Task: estimate the r²SCAN result for Au12In5Si2 in C2/m.
Answer: unit cell volume 740.6 Å³, number of formula units Z 2 and volume per atom 19.49 Å³

Q: What does PBE give for Pb₃ZrTi₂O₉ in No. 35?
A: The unit cell volume is 429.3 Å³ and the number of atoms in the cell is 30.

Task: estimate the SevenNet-l3i5 (machine-learned potential) result for Ti₆Sn₂O in No. 164.
Answer: unit cell volume 145.8 Å³ and number of atoms in the cell 9

Q: What does PBEsol give for Cs₅AuO₂Te in No. 123?
A: The unit cell volume (9 atoms) is 338.9 Å³.

Task: estimate the r²SCAN result for Ti3NbMo5 in Imm2.
Answer: unit cell volume (18 atoms) 290.4 Å³

Q: What does r²SCAN give for yttrium arsenate in No. 14?
A: The unit cell volume is 296.9 Å³ and the number of formula units Z is 4.

Task: estimate the r2SCANh result for FeCl3 in R-3c.
Answer: unit cell volume (hexagonal axes) 515.5 Å³ and number of atoms in the cell 24

Task: estimate the r²SCAN result for Zn₃MoN₄ in No. 121.
Answer: unit cell volume (16 atoms) 192.8 Å³

Q: What does PBE+U give for CaMg₂Mn₂O₇ in No. 36?
A: The unit cell volume (Z = 4) is 498.7 Å³.

Task: estimate the PET-OMat-S (machine-learned potential) result for Cu2ZnSnSeTe3 in Cm.
Answer: unit cell volume 447.8 Å³, number of formula units Z 2 and volume per atom 27.99 Å³

Task: estimate the B3LYP result for Ca2BO3F in R-3c.
Answer: unit cell volume (hexagonal axes) 942.1 Å³ and number of formula units Z 6

Task: estimate the r2SCAN+rVV10 result for Hg₅Cd₃₁Te₂₈Se₈ in No. 115.
Answer: unit cell volume (72 atoms) 2374 Å³

Q: What does SevenNet-0 (machine-learned potential) give for CdMg₃S₂Te₂ in No. 35?
A: The unit cell volume is 460.6 Å³ and the number of atoms in the cell is 16.

Q: What does LDA give for Sc₃CoIn₂ in No. 123?
A: The unit cell volume is 111.1 Å³ and the number of formula units Z is 1.

Task: estimate the r2SCAN+U result for LiMg2CoMn2O8 in P43212.
Answer: unit cell volume 549.4 Å³ and number of formula units Z 4

Q: What does PBEsol give for CaPbCdO₂ICl in No. 8?
A: The unit cell volume (Z = 2) is 315.4 Å³.

Task: estimate the PBE result for AlIn3N4 in P-43m.
Answer: unit cell volume 116.2 Å³ and number of formula units Z 1

Task: estimate the PET-MAD-S 1.6+D3(BJ) (machine-learned potential) result for ordered AlP₀.₇₅Sb₀.₂₅ in No. 38.
Answer: unit cell volume 356.4 Å³, number of atoms in the cell 16 and volume per atom 22.28 Å³

Task: estimate the PBEsol result for TiNbO₄ in No. 31.
Answer: unit cell volume 132.1 Å³ and number of formula units Z 2

Task: estimate the r²SCAN result for Sc₄PdPt₂ in No. 166.
Answer: unit cell volume (hexagonal axes) 410.3 Å³ and number of atoms in the cell 21

Q: What does r2SCAN+rVV10 give for Ru₂Ni in No. 139?
A: The unit cell volume is 75.14 Å³, the number of atoms in the cell is 6 and the volume per atom is 12.52 Å³.

Q: What does rVV10 give for copper(III) fluoride in No. 12?
A: The unit cell volume (16 atoms) is 200.7 Å³.

Task: estimate the PET-OMat-S (machine-learned potential) result for HfCuZn₂ in No. 216.
Answer: unit cell volume 245.6 Å³ and number of formula units Z 4

Q: What does r²SCAN give for hexagonal Laves phase CeOs₂?
A: The unit cell volume is 218.6 Å³ and the number of formula units Z is 4.

Q: What does MACE-MPA-0 (machine-learned potential) give for CsCuCl₂ in No. 129?
A: The unit cell volume is 230.0 Å³, the number of formula units Z is 2 and the volume per atom is 28.75 Å³.

Q: What does r2SCAN+rVV10 give for KGeBr3 in P21/m?
A: The unit cell volume (Z = 2) is 320.2 Å³.

Q: What does rigid-ion Morse (force field) give for monoclinic zirconia?
A: The unit cell volume (12 atoms) is 141.6 Å³.

Task: estimate the PET-OMAD-S (machine-learned potential) result for CdLu₂S₄ thiospinel.
Answer: unit cell volume (Z = 8) 1319 Å³

Q: What does r²SCAN give for double perovskite Ba₂YMoO₆?
A: The unit cell volume (Z = 4) is 590.8 Å³.

Task: estimate the PBE result for BaHfCCl in No. 160.
Answer: unit cell volume (hexagonal axes, 12 atoms) 251.3 Å³

Task: estimate the PBEsol result for potassium cyanamide in No. 12.
Answer: unit cell volume (10 atoms) 174.7 Å³

Task: estimate the r²SCAN result for Pd₃Cu₂₂Ag₂Au₉ in No. 12.
Answer: unit cell volume 985.7 Å³ and number of formula units Z 2